With SevenNet-0 (machine-learned potential), we obtain for CoRu3W4 (space group I4/mmm) a unit cell volume of 235.1 Å³ and a number of atoms in the cell of 16.
Calculations on Cu2MgTe4V (space group I-42m) with HSE06 yield a unit-cell volume (Z = 2) of 462.2 Å³ and a volume per atom of 28.89 Å³.